## ordered SrBiCuS₂Te₀.₅Se₀.₅ (Amm2, No. 38)
DFT-PBEsol results
remark: doubtful: the cell and its end members may not have kept one structure
mixing enthalpy with respect to Cmcm SrBiCuS₂Se and Cmcm SrBiCuS₂Te: 5.107 meV/atom